Simulation summary

With r²SCAN+rVV10, we obtain for Zn3BeTe4 (P3m1) a net moment per formula unit of 0.00 μB.
Calculations on rhombohedral La2GaAlO6 (No. 148) with HSEsol yield a magnetic moment of 0.00 μB per formula unit.
With r²SCAN+rVV10, we obtain for Cs2TlBiI6 (R-3) a total spin moment of 0.00 μB per formula unit.
Calculations on tetragonal LiPdSn4 (No. 140) with r2SCAN yield a total spin moment of 0.00 μB/formula unit.
With r²SCAN+D4, we obtain for rhombohedral Bi2Sb2Se3 (No. 166) a magnetic moment per formula unit of 0.00 μB.
With r2SCAN, we obtain for orthorhombic Ir3B2 (No. 43) a magnetic moment of 0.00 μB/formula unit.
With r2SCAN, we obtain for LaRhSb (Pnma) a total spin moment of 0.00 μB/formula unit.
Calculations on orthorhombic CoRuGeSi (No. 31) with LDA yield a magnetic moment of 0.31 μB per formula unit.
Calculations on Ca2VN3 (Cmc21) with r²SCAN+rVV10 yield a magnetic moment of 0.00 μB per formula unit.
With r2SCAN, we obtain for cubic NpB6 (No. 221) a net magnetic moment of 0.00 μB per formula unit.
Calculations on tetragonal Fe5Co2Sn (No. 139) with LDA (remark: another spin order may be lower) yield a net moment per formula unit of 15.17 μB.
With PBEsol, we obtain for orthorhombic MnFe3Zn2Al2 (No. 69) (remark: another spin order may be lower) a net magnetic moment per f.u. of 8.65 μ_B.